First-principles data

LDA predicts that ZrPdAuTl [F-43m] has a density of states within about 0.2 eV of the Fermi level of 0.430 states/eV per atom and a mean Fermi velocity of 6.087 10⁵ m/s.